Computed values

FeCo₄Pt₆Zn (space group Pmm2) by SevenNet-l3i5 (machine-learned potential) → unit cell volume (Z = 1) 163.6 Å³, volume per atom 13.64 Å³
Rb₂Mn₅Te₆ (space group F222) by DFT (PBE) → volume of the conventional unit cell (Z = 4) 1789 Å³, volume per atom 34.41 Å³
Bi₂CdS₄ (space group C2/m) by r2SCAN meta-GGA → volume of the conventional unit cell (28 atoms) 703.6 Å³
ZrTiO₄ (space group Pmn2₁) by DFT (PBEsol) → cell volume (12 atoms) 225.5 Å³, volume per atom 18.79 Å³
CrNbV₂O₈ (space group Cm) by r²SCAN+U → unit-cell volume (24 atoms) 250.3 Å³
Cs₂Rb₂AgAu₃S₂Se₂ (space group P1) by r2SCAN meta-GGA → conventional cell volume (Z = 1) 447.9 Å³, volume per atom 37.33 Å³
Ir₂PtRuSi₄ (space group Pm) by MACE-MPA-0 (machine-learned potential) → unit cell volume 116.4 Å³, number of atoms in the cell 8, volume per atom 14.54 Å³
Sb₂SiS₂F₆ (space group C2) by r²SCAN+rVV10 → volume of the unit cell 405.5 Å³, number of atoms in the cell 22
ZnGa2STe3 (space group P1) by r2SCAN meta-GGA → unit-cell volume (Z = 1) 198.3 Å³, volume per atom 28.32 Å³
CoFeBi₂O₈ (space group Cmmm) by DFT (PBEsol) → volume of the unit cell (Z = 2) 279.9 Å³
ThIr2C (space group P6222) by r2SCAN meta-GGA → conventional cell volume (Z = 3) 198.2 Å³, volume per atom 16.52 Å³
TaNb5C6 (space group C2/m) by r2SCAN meta-GGA → unit cell volume 269.5 Å³, number of formula units Z 2
PbSi4C5 (space group I-4m2) by DFT (PBE) → volume of the conventional unit cell 238.4 Å³, number of formula units Z 2
CsKCd₂OSe₂ (space group Cm) by MACE-MPA-0 (machine-learned potential) → unit cell volume (14 atoms) 410.3 Å³
KAuSe₂ (space group P4/mbm) by HSE06 hybrid DFT → conventional cell volume 229.6 Å³, number of atoms in the cell 8
L12 ScPt₃ (space group Pm3̄m) by DFT (PBE) → volume of the conventional unit cell 64.24 Å³, number of atoms in the cell 4
Ba₂NH (space group R3̄m) by DFT (PBEsol) → cell volume (hexagonal axes) 278.7 Å³, number of atoms in the cell 12
Pt₃GaB (space group R32) by r2SCAN meta-GGA → cell volume V (hexagonal axes, 30 atoms) 439.8 Å³
FeCu₂In₄ (space group Fmmm) by PET-OMat-S (machine-learned potential) → unit cell volume 521.2 Å³, number of formula units Z 4
Sn₂Mo₂S₃Se₅ (space group P3m1) by r²SCAN+rVV10 → unit cell volume 267.5 Å³, number of formula units Z 1
Sn₄SeTe₃ (space group P4/mmm) by DFT (PBEsol) → unit-cell volume (8 atoms) 239.7 Å³
lonsdaleite (C) by DFT (PBE) → volume of the unit cell (4 atoms) 22.84 Å³, volume per atom 5.709 Å³
TiSn₂S₆ (space group P3̄1m) by rev-vdW-DF2 → cell volume (Z = 1) 197.0 Å³
Fe₂Rh₅Si (space group Pbam) by HSE06 hybrid DFT → volume of the unit cell (16 atoms) 212.7 Å³